DFT results

| crystal | space group | case | method | atomic volume [Å³ per atom] |
|---|---|---|---|---|
| ordered Hf$_{1.5}$Ti$_{1.5}$Ni$_{2}$Zn | I4/mmm | I4/mmm atomic arrangement with 78% mixed pairs | DFT (PBEsol) | 14.9 |